Computed values

Na$_{2}$Te in Fm$\bar{3}$m, No. 225, at 6 GPa by AM05 → mean electron mass 0.22 m_e
ZnSiN$_{2}$ in P3m1, No. 156, -2% biaxial strain in the (0001) plane by mBJ → mean electron mass 0.31 m_e
MnLiNaSe$_{2}$ in P3m1, No. 156 by DFT (r2SCAN) → mean electron mass 1.91 m_e
tetragonal TiPbO$_{3}$ in P4mm, No. 99, +2% biaxial strain in the (001) plane, other dimensions held by DFT (r2SCAN) (remark: doubtful) → mean electron mass 0.94 m_e